Rh5NbMg2B2 (P4/mbm) by r²SCAN → absolute value of eQV_zz/h at the niobium nucleus 51.2 MHz, maximum niobium nuclear quadrupole resonance (NQR) frequency 8.53 MHz, main component Vzz of the EFG tensor at B -0.18 ×10²¹ V/m², EFG asymmetry (B) 0.69, absolute value of eQV_zz/h at the boron nucleus 0.173 MHz, maximum boron nuclear quadrupole resonance (NQR) frequency 0.093 MHz
BaSrTe4 (P4/nbm) by r2SCAN+rVV10 → absolute value of eQV_zz/h at the strontium nucleus 3.38 MHz, maximum strontium nuclear quadrupole resonance (NQR) frequency 0.563 MHz, main component Vzz of the EFG tensor at Te 76.4 ×10²¹ V/m², EFG asymmetry (Te) 0.08
CuLaCaTeS2 (Cmcm) by r2SCAN+rVV10 → absolute value of eQV_zz/h at the lanthanum nucleus 37.5 MHz, maximum lanthanum nuclear quadrupole resonance (NQR) frequency 8.01 MHz, main component Vzz of the EFG tensor at Cu 2.17 ×10²¹ V/m², EFG asymmetry (Cu) 0.61, absolute value of eQV_zz/h at the copper nucleus 11.6 MHz, maximum copper nuclear quadrupole resonance (NQR) frequency 6.13 MHz
Cu2Pd3B (Cmmm) by r²SCAN → absolute value of eQV_zz/h at the boron nucleus 0.401 MHz, maximum boron nuclear quadrupole resonance (NQR) frequency 0.220 MHz
Ir2VTiCa (I-4m2) by r²SCAN → absolute value of eQV_zz/h at the titanium nucleus 29.1 MHz, maximum titanium nuclear quadrupole resonance (NQR) frequency 6.24 MHz, main component Vzz of the EFG tensor at V 2.81 ×10²¹ V/m², EFG asymmetry (V) 0.00, absolute value of eQV_zz/h at the vanadium nucleus 3.54 MHz, maximum vanadium nuclear quadrupole resonance (NQR) frequency 0.758 MHz
NaSr3RhO6 (R-3c) by r²SCAN → absolute value of eQV_zz/h at the strontium nucleus 49.5 MHz, maximum strontium nuclear quadrupole resonance (NQR) frequency 8.14 MHz, main component Vzz of the EFG tensor at Rh 13.5 ×10²¹ V/m², EFG asymmetry (Rh) 0.14, main component Vzz of the EFG tensor at O 9.16 ×10²¹ V/m², EFG asymmetry (O) 0.34
NbCo2Ni (R-3m) by r²SCAN → absolute value of eQV_zz/h at the nickel nucleus 9.92 MHz, maximum nickel nuclear quadrupole resonance (NQR) frequency 5.32 MHz
AlMoV (Cmcm) by r²SCAN → absolute value of eQV_zz/h at the molybdenum nucleus 2.22 MHz, maximum molybdenum nuclear quadrupole resonance (NQR) frequency 0.593 MHz, main component Vzz of the EFG tensor at Al -0.68 ×10²¹ V/m², EFG asymmetry (Al) 0.47, absolute value of eQV_zz/h at the aluminum nucleus 2.41 MHz, maximum aluminum nuclear quadrupole resonance (NQR) frequency 0.695 MHz
cesium bismuth molybdate (CsBiMo2O8) (P-3) by r²SCAN → absolute value of eQV_zz/h at the bismuth nucleus 34.3 MHz, maximum bismuth nuclear quadrupole resonance (NQR) frequency 5.72 MHz, main component Vzz of the EFG tensor at Mo 1.64 ×10²¹ V/m², EFG asymmetry (Mo) 0.00, absolute value of eQV_zz/h at the molybdenum nucleus 0.872 MHz, maximum molybdenum nuclear quadrupole resonance (NQR) frequency 0.262 MHz
MnNiCa3O6 (R-3c) by r2SCAN+U → absolute value of eQV_zz/h at the nickel nucleus 18.2 MHz, maximum nickel nuclear quadrupole resonance (NQR) frequency 9.09 MHz, main component Vzz of the EFG tensor at Mn -0.37 ×10²¹ V/m², EFG asymmetry (Mn) 0.00, absolute value of eQV_zz/h at the manganese nucleus 2.93 MHz, maximum manganese nuclear quadrupole resonance (NQR) frequency 0.878 MHz
BiScSr (I4/mmm) by r2SCAN+rVV10 → absolute value of eQV_zz/h at the scandium nucleus 18.3 MHz, maximum scandium nuclear quadrupole resonance (NQR) frequency 3.64 MHz, main component Vzz of the EFG tensor at Bi 3.40 ×10²¹ V/m², EFG asymmetry (Bi) 0.00, absolute value of eQV_zz/h at the bismuth nucleus 34.7 MHz, maximum bismuth nuclear quadrupole resonance (NQR) frequency 5.78 MHz
cadmium mercury thiocyanate (HgCd(SCN)4) (I-4) by r²SCAN → absolute value of eQV_zz/h at the nitrogen nucleus 1.48 MHz, maximum nitrogen nuclear quadrupole resonance (NQR) frequency 1.34 MHz, main component Vzz of the EFG tensor at S 19.7 ×10²¹ V/m², EFG asymmetry (S) 0.71, absolute value of eQV_zz/h at the sulfur nucleus 33.0 MHz, maximum sulfur nuclear quadrupole resonance (NQR) frequency 17.9 MHz
BaSrAu4 (Immm) by r²SCAN → absolute value of eQV_zz/h at the strontium nucleus 8.19 MHz, maximum strontium nuclear quadrupole resonance (NQR) frequency 1.31 MHz
NiMgSc (Cmcm) by r²SCAN → absolute value of eQV_zz/h at the magnesium nucleus 6.08 MHz, maximum magnesium nuclear quadrupole resonance (NQR) frequency 1.81 MHz, main component Vzz of the EFG tensor at Ni 5.95 ×10²¹ V/m², EFG asymmetry (Ni) 0.75, absolute value of eQV_zz/h at the nickel nucleus 23.3 MHz, maximum nickel nuclear quadrupole resonance (NQR) frequency 12.7 MHz
InNaK2Cl6 (P2_1/c) by r2SCAN+rVV10 → absolute value of eQV_zz/h at the sodium nucleus 0.347 MHz, maximum sodium nuclear quadrupole resonance (NQR) frequency 0.193 MHz, main component Vzz of the EFG tensor at In 0.88 ×10²¹ V/m², EFG asymmetry (In) 0.76, absolute value of eQV_zz/h at the indium nucleus 16.3 MHz, maximum indium nuclear quadrupole resonance (NQR) frequency 2.59 MHz
Sn2NiMg2 (I4_1/amd) by r²SCAN → absolute value of eQV_zz/h at the nickel nucleus 3.90 MHz, maximum nickel nuclear quadrupole resonance (NQR) frequency 1.95 MHz, main component Vzz of the EFG tensor at Sn -17.9 ×10²¹ V/m², EFG asymmetry (Sn) 0.13
In2ScCa (P4/mmm) by r²SCAN → absolute value of eQV_zz/h at the scandium nucleus 8.98 MHz, maximum scandium nuclear quadrupole resonance (NQR) frequency 1.92 MHz, main component Vzz of the EFG tensor at In -0.67 ×10²¹ V/m², EFG asymmetry (In) 0.00, absolute value of eQV_zz/h at the indium nucleus 12.4 MHz, maximum indium nuclear quadrupole resonance (NQR) frequency 2.07 MHz
TcNaCsBr6 (P-31c) by r2SCAN+rVV10 → absolute value of eQV_zz/h at the sodium nucleus 0.767 MHz, maximum sodium nuclear quadrupole resonance (NQR) frequency 0.384 MHz, main component Vzz of the EFG tensor at Tc -0.28 ×10²¹ V/m², EFG asymmetry (Tc) 0.01, absolute value of eQV_zz/h at the technetium nucleus 0.883 MHz, maximum technetium nuclear quadrupole resonance (NQR) frequency 0.147 MHz
CuYPbSe2S (Cmcm) by r²SCAN → absolute value of eQV_zz/h at the sulfur nucleus 9.81 MHz, maximum sulfur nuclear quadrupole resonance (NQR) frequency 5.33 MHz
Zn2Cu2La3P4 (P-3m1) by r²SCAN → absolute value of eQV_zz/h at the zinc nucleus 3.51 MHz, maximum zinc nuclear quadrupole resonance (NQR) frequency 1.05 MHz
Bi2Ga2Ba (I4/mmm) by r2SCAN+rVV10 → absolute value of eQV_zz/h at the gallium nucleus 30.2 MHz, maximum gallium nuclear quadrupole resonance (NQR) frequency 15.1 MHz, main component Vzz of the EFG tensor at Bi -56.0 ×10²¹ V/m², EFG asymmetry (Bi) 0.00, absolute value of eQV_zz/h at the bismuth nucleus 572 MHz, maximum bismuth nuclear quadrupole resonance (NQR) frequency 95.3 MHz
InAg3Ca2Ge4 (P-4m2) by r²SCAN → absolute value of eQV_zz/h at the indium nucleus 79.9 MHz, maximum indium nuclear quadrupole resonance (NQR) frequency 13.3 MHz
InHCl (I4/mmm) by r2SCAN+rVV10 → absolute value of eQV_zz/h at the hydrogen nucleus 0.218 MHz, maximum hydrogen nuclear quadrupole resonance (NQR) frequency 0.163 MHz, main component Vzz of the EFG tensor at Cl 0.70 ×10²¹ V/m², EFG asymmetry (Cl) 0.00, absolute value of eQV_zz/h at the chlorine nucleus 1.38 MHz, maximum chlorine nuclear quadrupole resonance (NQR) frequency 0.690 MHz
TiAg3S4 (I-42m) by r²SCAN → absolute value of eQV_zz/h at the sulfur nucleus 7.32 MHz, maximum sulfur nuclear quadrupole resonance (NQR) frequency 3.66 MHz